Simulation summary

PET-OMAD-S (machine-learned potential) gives GaAsO4 (No. 82) (remark: without LO-TO splitting) an ω_max(Γ) of 866 cm-1.
r2SCAN predicts that MnAl2Ge (Cmcm) has an unsigned quadrupole coupling constant (QCC) of Al of 6.11 MHz, a highest pure quadrupole resonance frequency of aluminum of 1.69 MHz, a germanium electric field gradient (Vzz) of 14.9 ×10²¹ V/m², an asymmetry parameter of the electric field gradient at Ge of 0.14, an unsigned quadrupole coupling constant (QCC) of Ge of 70.5 MHz and a highest pure quadrupole resonance frequency of germanium of 11.7 MHz.
r2SCAN gives Ru5Al4Si (No. 123) a Drude plasma frequency of 6.91 eV, an rms electron group velocity at EF of 6.00 ×10⁵ m/s, a resistivity–mean free path product (ρλ) of 7.19 ×10⁻¹⁶ Ω m², a smallest principal plasma frequency of 6.04 eV, a maximum Drude plasma frequency of 7.31 eV and a ρλ product along the best axis of 6.48 ×10⁻¹⁶ Ω m².
r2SCAN+rVV10 predicts that RbTlSiSe3 (No. 12) has a formation energy of -0.86 eV/atom.
r2SCAN gives BaZnSiO4 (No. 8) an E_above_hull of 83 meV atom⁻¹, an atomization energy per atom of 5.51 eV/atom and a ρ_calc of 4.47 g/cm³.
r2SCAN + spin-orbit coupling gives K5CuSb2 (No. 166) (remark: The undoped crystal's own electrons and holes change the coefficient by 10 μV/K or more up to 10¹⁸ per cm³ at 900 K, and the second set's often at heavier doping and lower temperature too. Those values hang on the gap, and on giving electrons and holes the same relaxation time. r2SCAN usually makes a gap too narrow. HSE06 gives these bands a gap of 1.34 eV) an intrinsic a-axis thermopower at 900 K of -648 uV/K and a thermoelectric power of the undoped crystal parallel to the c axis at 900 K of -739 uV/K.
r2SCAN+U predicts that CoP2O6 (No. 15) has a K/G of 1.83, a longitudinal wave velocity of 6.01 km/s, a shear-wave speed cs of 3.38 km/s, an average elastic wave velocity vm of 3.76 km/s, a TD of 490 K and a minimum lattice thermal conductivity of 1.4 W/m-K.
r2SCAN gives MnPd4Zn5 (No. 123) a Mn 3d orbital occupancy per atom of 5.7, a barycentre of the filled part of the Mn 3d band referenced to the Fermi energy of -3.29 eV, a Pd 4d orbital occupancy per atom of 9.6, a barycentre of the filled part of the Pd 4d band referenced to the Fermi energy of -3.32 eV, a Zn 3d orbital occupancy per atom of 10 and a barycentre of the filled part of the Zn 3d band referenced to the Fermi energy of -7.50 eV.
SCAN+rVV10 gives HgTe (No. 136) a formation energy of -0.09 eV/atom. As measured, HgTe (F-43m) has a formation enthalpy of -0.176 eV/atom (298 K).
r2SCAN + spin-orbit coupling predicts that Ba2SrTe3 (No. 164) has a σaa/τ at zero doping and T = 900 K of 0.00022 ×10¹⁸ per Ω m s and a conductivity-to-relaxation-time ratio (undoped, c direction, 900 K) of 0.00021 ×10¹⁸ per Ω m s.
r2SCAN gives Fe substituting for Pd in Pd2NiTe4 (C2/m) (1 in 8) an a-axis lattice constant of 12.89 Å, a lattice constant b of 4.074 Å, a length of lattice vector c of 6.951 Å, a mean dopant-site bond length (CN = 7) of 2.636 Å and a change in cell volume per atom of -1.078 %.
Stillinger-Weber (force field) gives Zn6SSe2Te3 (No. 39) a transverse sound velocity vt of the polycrystalline aggregate of 2.472 km/s and an elastic Debye temperature θD of 281.3 K.
r2SCAN predicts that InGa3Al (No. 12) has an In 5s partial density of states at the Fermi level per eV per In atom of 0.10, an In 5p partial density of states at the Fermi level per eV per In atom of 0.26, a Ga 4s partial density of states at the Fermi level per eV per Ga atom of 0.087, a Ga 4p partial density of states at the Fermi level per eV per Ga atom of 0.21 and an Al 3p partial density of states at the Fermi level per eV per Al atom of 0.20.
r2SCAN+rVV10 predicts that PdInSb (No. 216) has a bulk modulus B0 of 96 GPa.
r2SCAN+rVV10 predicts that Nb3GaC2 (No. 194) has a shear modulus of 143 GPa and an E-modulus of 353 GPa.
r2SCAN predicts that Sc2Ni3Si5 (No. 36) has a Re(ε) at 633 nm of 12 and an imaginary part of the dielectric function at 633 nm of 25.
HSE06 gives a random alloy of In2Si1.5Ge0.5O7 (No. 12) a theoretical band-gap energy (incl. SOC) of 4.48 eV, a theoretical smallest valence-to-conduction band separation at the same k-point of 4.53 eV and a theoretical Eg bowing factor of 0.16 eV.
r2SCAN predicts that Rb3OsO4(OH)2 (No. 11) has a fully spin-polarised energy range at the top of the valence band of 1.38 eV and a spin splitting between the conduction band edges of 0.18 eV.
r2SCAN predicts that Ta2RuRh (No. 139) has an average atomic basin volume of tantalum from Bader analysis of 13.7 Å3, an average atomic basin volume of ruthenium from Bader analysis of 18.0 Å3 and an average atomic basin volume of rhodium from Bader analysis of 17.6 Å3.
r2SCAN+SOC gives Ti6InSn2 (No. 189) a mean atomic volume of 19.0 Å^3/atom.
r2SCAN+rVV10 gives BaRhAs (P213) a CIELAB lightness of 75, a CIE a* of 2, a colour coordinate b* of 1 and a chroma C* of 2.
r2SCAN gives a random alloy of Nb0.5Ta0.5FeP (Pnma) a mean atomic volume of 12.5 Å^3/atom.
r2SCAN with HSE06 band edges gives Sn at the Bi position in kyawthuite (BiSbO4) (No. 15) (Δμ at the growth limit of lowest defect ΔHf) a formation energy ΔEf with the Fermi level at the center of the bandgap of 1.81 eV.
PBEsol+DMFT predicts that FeSeO3F (No. 14) (remark: not the ground state) has a largest lasting magnetic moment of any d shell in the paramagnetic regime of 4.743 μ_B and a maximum instantaneous local moment of a d shell of 4.766 μ_B.